DFT results

Compound, Space group, Case, Method, Electronic specific heat coefficient [mJ/(mol K²)]
tetragonal Mg3Ti4Al, No. 123, using the Mg3Sc4Al cell parameters, PBEsol+DMFT, 74.648